Simulation summary

DFT-r2SCAN gives Sc2HfTi3N6 [C2/m, No. 12] a dNN(Ti–N) of 2.13 Å, a dNN(Hf–N) of 2.21 Å and a dNN(Sc–N) of 2.21 Å.

DFT-r2SCAN gives BaCm(PO4)2 [C2/c, No. 15] a dNN(P–O) of 1.53 Å, a minimum Cm–O interatomic distance of 2.33 Å and a dNN(Ba–O) of 2.77 Å.

DFT-r2SCAN predicts that YZrGa3 [Cmcm, No. 63] has a dNN(Ga–Ga) of 2.37 Å, a dNN(Zr–Ga) of 2.78 Å and a dNN(Y–Ga) of 3.08 Å.

DFT-r2SCAN predicts that TiVMn2 [Fm-3m, No. 225] has a dNN(Ti–Mn) of 2.57 Å and a dNN(V–Mn) of 2.57 Å.

DFT-r2SCAN predicts that Cu6AgZn12 [R-3, No. 148] has a dNN(Zn–Zn) of 2.55 Å, a dNN(Cu–Zn) of 2.58 Å and a dNN(Ag–Zn) of 2.72 Å.

r2SCAN+U predicts that Li2WSi2O7 [P-1, No. 2] has a dNN(Si–O) of 1.60 Å, a dNN(Li–O) of 1.95 Å and a dNN(W–O) of 1.98 Å.

DFT-r2SCAN gives HfTiW [Imma, No. 74] a dNN(W–W) of 2.61 Å, a dNN(Ti–W) of 2.68 Å and a dNN(Hf–Ti) of 3.10 Å.

DFT-r2SCAN predicts that Tl2Pb2TeO6 [C2/m, No. 12] has a dNN(Te–O) of 1.95 Å, a dNN(Pb–O) of 2.37 Å and a dNN(Tl–O) of 2.55 Å.

DFT-r2SCAN gives Y2RuPd [P4/mmm, No. 123] a dNN(Y–Ru) of 2.94 Å and a dNN(Y–Pd) of 3.03 Å.

DFT-r2SCAN gives AcAgOSe [P4/nmm] a dNN(Ac–O) of 2.48 Å and a dNN(Ag–Se) of 2.77 Å.

DFT-r2SCAN gives Hf2PdAl3 [P6_3/mmc, No. 194] a dNN(Pd–Al) of 2.60 Å and a dNN(Hf–Al) of 3.04 Å.

DFT-r2SCAN gives Sc5BeAl4 [P4/mmm, No. 123] a dNN(Sc–Be) of 2.74 Å and a dNN(Sc–Al) of 2.92 Å.

DFT-r2SCAN gives L12 Ti3Al a dNN(Ti–Al) of 2.86 Å and a dNN(Ti–Ti) of 2.86 Å.

r2SCAN+rVV10 gives Sr12As5N2 [C2/m, No. 12] a dNN(Sr–N) of 2.60 Å and a dNN(Sr–As) of 3.12 Å.

r2SCAN+U predicts that MnTaO5 [Pnma] has a dNN(Mn–O) of 1.66 Å and a dNN(Ta–O) of 1.90 Å.

DFT-r2SCAN gives Na2TaNbSe4 [P-6m2, No. 187] a dNN(Ta–Se) of 2.62 Å, a dNN(Nb–Se) of 2.63 Å and a dNN(Na–Se) of 2.92 Å.

DFT-r2SCAN gives NaOsTeO6 [P312, No. 149] a dNN(Te–O) of 1.95 Å, a dNN(Os–O) of 1.96 Å and a dNN(Na–O) of 2.42 Å.

r2SCAN+rVV10 predicts that K2SrMgBi2 [Pmc2_1, No. 26] has a dNN(Mg–Bi) of 2.99 Å, a dNN(Sr–Bi) of 3.39 Å and a dNN(K–Bi) of 3.43 Å.

DFT-r2SCAN gives HfZrAu4 [P4/mmm, No. 123] a dNN(Hf–Au) of 2.89 Å, a dNN(Au–Au) of 2.90 Å and a dNN(Zr–Au) of 2.93 Å.

DFT-r2SCAN predicts that AuGaS2 [Cc] has a dNN(Ga–S) of 2.29 Å and a dNN(Au–S) of 2.31 Å.

DFT-r2SCAN gives Mg3PtIn3 [P6_3/mmc, No. 194] a dNN(Mg–Pt) of 2.78 Å and a dNN(Pt–In) of 2.83 Å.

r2SCAN+rVV10 gives La4BiAsSe2 [P2/m, No. 10] a dNN(La–Se) of 3.05 Å, a dNN(La–As) of 3.08 Å and a dNN(La–Bi) of 3.19 Å.

DFT-r2SCAN predicts that LiCuSbO4 [Imma, No. 74] has a dNN(Cu–O) of 1.98 Å, a dNN(Sb–O) of 1.98 Å and a dNN(Li–O) of 2.02 Å.

DFT-r2SCAN gives Rb2Sn(PO4)2 [P-3] a dNN(P–O) of 1.52 Å, a dNN(Sn–O) of 2.04 Å and a dNN(Rb–O) of 2.85 Å.